[GGA-PBEsol] tetragonal AgInAt4 in I-4: lowest ω_opt(Γ) (< 0 if imaginary) = 19.81 1/cm
[DFT-LDA] tetragonal Ag2HgGeS4 in I-42m: lowest ω_opt(Γ) (< 0 if imaginary) = 24.69 1/cm
[HSE] B2 rhodium aluminide, -1% biaxial strain in the (110) plane: lowest ω_opt(Γ) (< 0 if imaginary) = 279.8 1/cm
[GGA-PBEsol] orthorhombic CrSi2 (chromium disilicide) in Fddd, +3% biaxial strain in the (001) plane, other dimensions held: lowest ω_opt(Γ) (< 0 if imaginary) = 164.7 1/cm
[r²SCAN] monoclinic Ge3Si3C2 in Cm: lowest ω_opt(Γ) (< 0 if imaginary) = 88.31 1/cm
[GGA-PBEsol] orthorhombic Li4CuNCl2 in Immm: lowest ω_opt(Γ) (< 0 if imaginary) = 105.3 1/cm
[GGA-PBEsol] cubic Mg6Ga2N in Fm-3m: lowest ω_opt(Γ) (< 0 if imaginary) = 79.39 1/cm, electron-phonon coupling parameter = 0.438, mean free path l_e of conduction electrons at 300 K = 8.320 nm
[r2SCAN+rVV10] rhombohedral GeSe (germanium selenide) in R-3m, on the lattice of GeTe: lowest ω_opt(Γ) (< 0 if imaginary) = 43.42 1/cm
[GFN1-xTB (tight binding)] Sn4SiGe3 in Cm, -0.5% uniaxial strain along [001]: lowest ω_opt(Γ) (< 0 if imaginary) = 20.44 1/cm
[HSE] orthorhombic Na3SbS2Se2 in Fmm2: lowest ω_opt(Γ) (< 0 if imaginary) = 40.02 1/cm
[GGA-PBEsol] trigonal Be2HgZnTe4 in P3m1: lowest ω_opt(Γ) (< 0 if imaginary) = 21.31 1/cm
[GGA-PBEsol] hexagonal Mo2BSn in P6_3/mmc: lowest ω_opt(Γ) (< 0 if imaginary) = 78.26 1/cm, phonon-induced electrical resistivity parallel to the basal plane at 300 K = 29.30 micro-ohm cm, phonon-induced electrical resistivity in the c direction at 300 K = 38.91 micro-ohm cm, electron-phonon coupling parameter = 0.624, mean free path l_e of conduction electrons at 300 K = 3.726 nm
[rVV10] monoclinic C2H6Hg2O6S2 in C2/c, at 4.5 GPa: lowest ω_opt(Γ) (< 0 if imaginary) = 25.61 1/cm
[HSE] orthorhombic Li2CdGeSe2Te2 in Fmm2, +2% biaxial strain in the (010) plane: lowest ω_opt(Γ) (< 0 if imaginary) = 44.82 1/cm
[HSE] monoclinic MgZn3S2Te2 in C2, +1.6% uniaxial strain along [100], other dimensions held: lowest ω_opt(Γ) (< 0 if imaginary) = 69.96 1/cm
[GGA-PBEsol] CsRbAl2S4 in C2, -3% uniaxial strain along [010]: lowest ω_opt(Γ) (< 0 if imaginary) = 30.88 1/cm, ε_∞ (isotropic average) = 3.628, polarization-averaged long-wavelength refractive index = 1.905
[HSE] rhombohedral YCuOS in R-3m: lowest ω_opt(Γ) (< 0 if imaginary) = 88.08 1/cm
[GGA-PBEsol] orthorhombic MnPt2 in Immm, on the lattice of VPt2: lowest ω_opt(Γ) (< 0 if imaginary) = 96.47 1/cm
[PET-OMAD-S (machine-learned potential)] tetragonal LiAgAl2Te4 in I-4: lowest ω_opt(Γ) (< 0 if imaginary) = 37.02 1/cm
[GGA-PBEsol] TaRhRuCu in F-43m: lowest ω_opt(Γ) (< 0 if imaginary) = 153.1 1/cm
[MEAM (force field)] B20 PdAl, +1% biaxial strain in the (001) plane: lowest ω_opt(Γ) (< 0 if imaginary) = 87.88 1/cm
[PET-MAD-S 1.6 (machine-learned potential)] MoSi2-type Ti2Pd in I4/mmm: lowest ω_opt(Γ) (< 0 if imaginary) = 164.2 1/cm
[SevenNet-l3i5 (machine-learned potential)] cubic Ca6Si2O in Fm-3m: lowest ω_opt(Γ) (< 0 if imaginary) = -98.47 1/cm
[PET-OMat-S (machine-learned potential)] rhombohedral Hf2GaC in R-3m: lowest ω_opt(Γ) (< 0 if imaginary) = 109.7 1/cm
[r²SCAN] rhombohedral Nb2Ti3Mn in R-3m: lowest ω_opt(Γ) (< 0 if imaginary) = 113.8 1/cm
[PET-MAD-S 1.6 (machine-learned potential)] orthorhombic PbSi3CGe3 in Pmm2, +3.6% biaxial strain in the (100) plane: lowest ω_opt(Γ) (< 0 if imaginary) = 79.34 1/cm
[GGA-PBEsol] SrAgSi in I-4m2: lowest ω_opt(Γ) (< 0 if imaginary) = 80.34 1/cm, phonon-induced electrical resistivity parallel to the basal plane at 300 K = 114.3 micro-ohm cm, phonon-induced electrical resistivity in the c direction at 300 K = 83.11 micro-ohm cm, electron-phonon coupling parameter = 0.742, mean free path l_e of conduction electrons at 300 K = 2.621 nm
[r²SCAN] NiPdAg2O4 in P2/m, +2% biaxial strain in the (001) plane, other dimensions held: lowest ω_opt(Γ) (< 0 if imaginary) = 31.70 1/cm
[optB86b-vdW] SrMg2H6 in P4/mmm, at 8 GPa: lowest ω_opt(Γ) (< 0 if imaginary) = -74.23 1/cm
[MACE-MPA-0 (machine-learned potential)] tetragonal ZrTiAgIn in P4mm: lowest ω_opt(Γ) (< 0 if imaginary) = 82.03 1/cm
[rVV10] triclinic PdSe2Cl6 in P-1, at 4 GPa: lowest ω_opt(Γ) (< 0 if imaginary) = 46.98 1/cm
[GGA-PBEsol] TaPt8 in I4/mmm, +1.6% uniaxial strain along [100]: lowest ω_opt(Γ) (< 0 if imaginary) = 84.41 1/cm